[r2SCAN] Ti3Fe2Co (space group P4/mmm): number of 3d electrons per titanium atom in filled states = 2.9, centroid of the occupied Ti 3d PDOS (E_F = 0) = -2.21 eV, number of 3d electrons per iron atom in filled states = 6.9, centroid of the occupied Fe 3d PDOS (E_F = 0) = -1.91 eV, number of 3d electrons per cobalt atom in filled states = 7.8, centroid of the occupied Co 3d PDOS (E_F = 0) = -2.48 eV
[r2SCAN] ReLi2NaRb2O6 (space group C2/m): number of 4p electrons per rubidium atom in filled states = 5.9, Rb 4p-band center vs. VBM (occupied states) = -9.47 eV, number of 5d electrons per rhenium atom in filled states = 3.8, Re 5d-band center vs. VBM (occupied states) = -4.59 eV, number of 2p electrons per oxygen atom in filled states = 5.0, O 2p-band center vs. VBM (occupied states) = -1.87 eV
[r2SCAN+rVV10] CaPb2US6 (space group P21/c): number of 6s electrons per lead atom in filled states = 1.9, Pb 6s-band center vs. VBM (occupied states) = -6.46 eV, number of 6p electrons per lead atom in filled states = 1.4, number of 6d electrons per uranium atom in filled states = 2.9, number of 5f electrons per uranium atom in filled states = 2.8, U 5f-band center vs. VBM (occupied states) = -1.26 eV
[r2SCAN] Ca3NiGa3Si2 (space group P-62m): number of 3d electrons per nickel atom in filled states = 8.9, centroid of the occupied Ni 3d PDOS (E_F = 0) = -1.49 eV, number of 4s electrons per gallium atom in filled states = 1.2, centroid of the occupied Ga 4s PDOS (E_F = 0) = -6.29 eV, number of 4p electrons per gallium atom in filled states = 2.5, centroid of the occupied Ga 4p PDOS (E_F = 0) = -2.90 eV
[r2SCAN] Cu2Y3Ge3 (space group Cmcm): number of 4d electrons per yttrium atom in filled states = 2.1, centroid of the occupied Y 4d PDOS (E_F = 0) = -2.43 eV, number of 3d electrons per copper atom in filled states = 9.7, centroid of the occupied Cu 3d PDOS (E_F = 0) = -3.56 eV, number of 4s electrons per germanium atom in filled states = 1.4, centroid of the occupied Ge 4s PDOS (E_F = 0) = -8.96 eV
[r2SCAN+rVV10] C20H12Ag2O4 (space group C2/c): number of 4d electrons per silver atom in filled states = 9.8, Ag 4d-band center vs. VBM (occupied states) = -2.25 eV, number of 1s electrons per hydrogen atom in filled states = 0.7, H 1s-band center vs. VBM (occupied states) = -6.19 eV, number of 2p electrons per carbon atom in filled states = 2.7, C 2p-band center vs. VBM (occupied states) = -5.15 eV
[r2SCAN] lanthanum zirconate pyrochlore: number of 2p electrons per oxygen atom in filled states = 4.9, O 2p-band center vs. VBM (occupied states) = -1.63 eV
[r2SCAN] Zn3RuLa (space group P21/m): number of 3d electrons per zinc atom in filled states = 10, centroid of the occupied Zn 3d PDOS (E_F = 0) = -7.51 eV
[r2SCAN] Mn3GeN (space group Cmcm): number of 2p electrons per nitrogen atom in filled states = 4.4, centroid of the occupied N 2p PDOS (E_F = 0) = -5.27 eV
[r2SCAN+rVV10] LaYAsTe (space group R3m): number of 4p electrons per arsenic atom in filled states = 3.8, centroid of the occupied As 4p PDOS (E_F = 0) = -2.95 eV, number of 5s electrons per tellurium atom in filled states = 1.6, centroid of the occupied Te 5s PDOS (E_F = 0) = -12.20 eV, number of 5p electrons per tellurium atom in filled states = 4.5, centroid of the occupied Te 5p PDOS (E_F = 0) = -3.87 eV
[r2SCAN+rVV10] Au2La5N2 (space group Ima2): number of 2p electrons per nitrogen atom in filled states = 3.9, centroid of the occupied N 2p PDOS (E_F = 0) = -2.90 eV
[r2SCAN] Co2Sc5Sb (space group I4/mcm): number of 5p electrons per antimony atom in filled states = 4.1, centroid of the occupied Sb 5p PDOS (E_F = 0) = -3.41 eV
[r2SCAN+rVV10] C5H8N2S (space group Cmcm): number of 3p electrons per sulfur atom in filled states = 4.5, S 3p-band center vs. VBM (occupied states) = -1.90 eV
[r2SCAN] potassium hydrogen disilicate (KSi2O4(OH)) (space group C2/m): number of 2p electrons per oxygen atom in filled states = 5.2, O 2p-band center vs. VBM (occupied states) = -2.68 eV
[r2SCAN] BaBi2B4O10 (space group P21/c): number of 2p electrons per boron atom in filled states = 1.0, B 2p-band center vs. VBM (occupied states) = -5.36 eV, number of 2p electrons per oxygen atom in filled states = 5.0, O 2p-band center vs. VBM (occupied states) = -3.03 eV
[r2SCAN+rVV10] C16H16N4O4 (space group P-1): number of 2p electrons per nitrogen atom in filled states = 4.0, N 2p-band center vs. VBM (occupied states) = -5.21 eV
[r2SCAN] FeMnZrHf (space group F-43m): number of 5d electrons per hafnium atom in filled states = 3.2, centroid of the occupied Hf 5d PDOS (E_F = 0) = -2.05 eV, number of 4d electrons per zirconium atom in filled states = 3.2, centroid of the occupied Zr 4d PDOS (E_F = 0) = -2.08 eV, number of 3d electrons per manganese atom in filled states = 5.6, centroid of the occupied Mn 3d PDOS (E_F = 0) = -2.87 eV
[r2SCAN+U] CoFr2F6 (space group Fm-3m): number of 3d electrons per cobalt atom in filled states = 6.7, Co 3d-band center vs. VBM (occupied states) = -3.44 eV, number of 2p electrons per fluorine atom in filled states = 5.6, F 2p-band center vs. VBM (occupied states) = -2.01 eV
[r2SCAN] Zn2Ir2CoFeNb2 (space group P-4m2): number of 4d electrons per niobium atom in filled states = 4.4, centroid of the occupied Nb 4d PDOS (E_F = 0) = -3.06 eV, number of 3d electrons per iron atom in filled states = 6.8, centroid of the occupied Fe 3d PDOS (E_F = 0) = -2.31 eV, number of 3d electrons per cobalt atom in filled states = 7.8, centroid of the occupied Co 3d PDOS (E_F = 0) = -2.21 eV
[r2SCAN+rVV10] Ce2Sb (space group I4/mmm): number of 5p electrons per antimony atom in filled states = 3.6, centroid of the occupied Sb 5p PDOS (E_F = 0) = -2.59 eV
[r2SCAN] AlZrSc (space group P4/nmm): number of 3d electrons per scandium atom in filled states = 1.9, centroid of the occupied Sc 3d PDOS (E_F = 0) = -1.21 eV, number of 4d electrons per zirconium atom in filled states = 3.1, centroid of the occupied Zr 4d PDOS (E_F = 0) = -1.52 eV, number of 3p electrons per aluminum atom in filled states = 2.4, centroid of the occupied Al 3p PDOS (E_F = 0) = -2.51 eV
[r2SCAN+rVV10] InYPo2 (space group R-3m): number of 6p electrons per polonium atom in filled states = 4.5, centroid of the occupied Po 6p PDOS (E_F = 0) = -3.42 eV
[r2SCAN] Sr2Ga2SiO7 (space group P21): number of 4s electrons per gallium atom in filled states = 0.5, Ga 4s-band center vs. VBM (occupied states) = -5.33 eV, number of 4p electrons per gallium atom in filled states = 0.8, Ga 4p-band center vs. VBM (occupied states) = -3.08 eV, number of 3p electrons per silicon atom in filled states = 0.9, Si 3p-band center vs. VBM (occupied states) = -3.92 eV
[r2SCAN] CuNi3Y2Si4 (space group P-4m2): number of 4d electrons per yttrium atom in filled states = 2.3, centroid of the occupied Y 4d PDOS (E_F = 0) = -2.89 eV, number of 3d electrons per nickel atom in filled states = 8.9, centroid of the occupied Ni 3d PDOS (E_F = 0) = -2.44 eV, number of 3d electrons per copper atom in filled states = 9.7, centroid of the occupied Cu 3d PDOS (E_F = 0) = -3.81 eV